DFT results

| crystal | symmetry | system | method | frequency ω at which the normalized cumulative κ_L reaches 50% [cm⁻¹] | frequency ω at which the normalized cumulative κ_L reaches 90% [cm⁻¹] |
|---|---|---|---|---|---|
| Sc2GeBr2 | R-3m | at 300 K | r2SCAN+rVV10 | 60 | 124 |